DFT results

GaAgV (space group #11) was studied in r²SCAN, where its Ga 4p PDOS per atom integrated over occupied states equals 2.6 and its DOS-weighted average of E − EF over occupied Ga 4p states equals -3.20 eV.
Within r2SCAN with spin–orbit coupling, holes in CaBi2SnO6 (space group R3) (remark: The holes are so heavy that they may hop rather than move in bands, which the calculation assumes) is found to have a thermopower at 300 K for a doping level of 1e+18 cm⁻³ of 791 μV K⁻¹, a thermopower at 300 K for a doping level of 1e+19 cm⁻³ of 593 μV K⁻¹, a thermopower at 300 K for a doping level of 1e+20 cm⁻³ of 394 μV K⁻¹ and a thermopower at 300 K for a doping level of 1e+21 cm⁻³ of 190 μV K⁻¹.
Mn2Ti (space group #194) (j: 1.0, double counting: fixed, kelvin: 600) was studied in r2SCAN+DMFT at 600 K with J = 1 eV and a fixed double counting, paramagnetic, where its Eg (DMFT, paramagnetic) equals 0.0 eV, its maximum persistent local magnetic moment along one axis in the paramagnetic state (DMFT) equals 1.58 μ_B and its max. local √⟨m_z²⟩ (DMFT) equals 2.68 μ_B.
pyrite CoS2 was studied in r²SCAN, where its Co root mean square displacement (1D RMSD) at 298 K equals 0.065 Å and its S root mean square displacement (1D RMSD) at 298 K equals 0.067 Å.
Within r2SCAN+rVV10, 1L WSSe (S side down)/titanium(10-11) (remark: the sheet didn't stay whole) is found to have an unrelaxed separation energy per unit area of 3.26 J m-2, a vertical distance between the monolayer and the surface of 1.63 Å, a work function Φ of the contact of 4.06 eV and a shift of the vacuum level caused by the 2D overlayer of 0.190 eV.
K2Sc2PuS6 (space group C2/m) was studied in r2SCAN+rVV10, where its K 3p PDOS per atom integrated over occupied states equals 6.0, its occupied K 3p band center relative to the valence band maximum equals -13.32 eV, its Sc 3d PDOS per atom integrated over occupied states equals 1.6, its Pu 6d PDOS per atom integrated over occupied states equals 2.5, its Pu 5f PDOS per atom integrated over occupied states equals 5.0 and its occupied Pu 5f band center relative to the valence band maximum equals -1.33 eV.
Within r²SCAN, Y2MgPt3Ge4 (space group P-4m2) is found to have a ΔEf of -0.89 eV/atom.
Sr(Si) in amorphous Si33.33O66.67 (site-averaged) was studied in r²SCAN (remark: the same calculation in HSE06 failed its lab check; a learned potential made the glass), where its transition level ε(−/0) measured from the VBM equals 2.67 eV, its transition level ε(2−/−) measured from the VBM equals 3.14 eV and its transition level ε(2−/0) measured from the VBM equals 2.90 eV.
Within r²SCAN, TcAcPO (space group #129) is found to have a theoretical band gap with SOC of 0.00 eV.
Within r²SCAN, InLa3Ge (space group #69) is found to have a ρλ along the worst axis of 47.3 ×10⁻¹⁶ Ω m² and a spin polarisation of the current of 3 %.
Within r²SCAN, Ta2S3 (space group #194) is found to have a net magnetization of 0.00 μB/atom.
ZrAu2P2 (space group #164) was studied in GGA-PBEsol (remark: without LO-TO splitting), where its ω_max(Γ) equals 307 cm^-1.
Within r2SCAN+U, MoTaO5 (space group #15) is found to have a theoretical E_gap of 1.27 eV.
Within r²SCAN, Zn2CuCa8 (space group #12) is found to have an elastic tensor component C11 of 34.0 GPa, an elastic tensor component C12 of 17.0 GPa, an elastic tensor component C13 of 17.4 GPa, an elastic tensor component C22 of 38.9 GPa, an elastic tensor component C23 of 19.0 GPa and an elastic tensor component C33 of 39.0 GPa.
Within r2SCAN+rVV10, HoNd2Na3Se6 (space group #12) (remark: 4f levels left out) is found to have an energy above the convex hull of 4 meV per atom and a theoretical density of 5.27 g/cm3.
Within rVV10, SnBr2I2 (space group #15) (remark: doubtful) is found to have a mh* (harmonic average over directions) of 1.604 m_e.
Within Boltzmann equation in r2SCAN, K2Ge2S5·H2O (space group P1) (temperature: 300) is found to have a r2SCAN BTE mode-averaged phonon linewidth normalized by frequency at 300 K of 12.41 %.
Within r2SCAN+rVV10, Sn6As2Te3S (space group #12) is found to have a sulfur 3p density of states at the Fermi energy per eV per sulfur atom of 0.18.
Within GGA-PBEsol, CuLaAl2 (space group #216) (remark: without LO-TO splitting) is found to have an ω_max(Γ) of 258 cm^-1.
Tl2U2O7 (space group C2/m) was studied in r2SCAN shifted to the HSE06 gap, where its direct absorption edge (α = 1 μm⁻¹) equals 3.44 eV, its theoretical absorption onset energy minus bandgap equals 0.30 eV, its direct absorption edge (α = 10 μm⁻¹) equals 3.83 eV, its direct absorption coefficient at 589 nm equals 0.00 per μm and its ideal solar cell efficiency η (thickness L = 0.5 μm, direct absorption) equals 1.7 %.
NiSrRb2F6 (space group #225) was studied in r2SCAN+U, where its Vzz at the Rb nucleus equals 0.00 ×10²¹ V/m², its Vzz at the Sr nucleus equals 0.00 ×10²¹ V/m², its Vzz at the Ni nucleus equals 0.00 ×10²¹ V/m², its Vzz at the F nucleus equals 4.79 ×10²¹ V/m² and its EFG asymmetry (F) equals 0.00.
Within r2SCAN+rVV10, Tl(NO3)3·3H2O (space group #148) is found to have an energy above the convex hull of 0.0 meV per atom, an energy of cohesion of 3.66 eV/atom, a theoretical density of 3.52 g/cm3 and a formation energy with SOC of -0.700 eV/atom.
lanthanum bromide (10-10)/aluminum phosphide (111)A was studied in r2SCAN+rVV10, where its ideal work of separation equals 0.48 J m-2, its shortest interatomic distance across the interface equals 2.48 Å and its interface dipole potential equals -0.41 eV.
Within r²SCAN, Al8ZrSc3 (space group #160) is found to have an imaginary part of the interband dielectric function at 3 eV of 14 and an imaginary part of the interband dielectric function at 5 eV of 10.